| Compound | Space group | Functional | Result |
|---|---|---|---|
| tetragonal PtRh3Sr2Sb4 | P-4m2 | r2SCAN | volume of the conventional unit cell 224.1 Å³; number of formula units Z 1; volume per atom 22.41 Å³ |
| monoclinic Zn2GeSiN4 | Pc | PET-OMat-S (machine-learned potential) | unit cell volume 178.3 Å³; number of atoms in the cell 16 |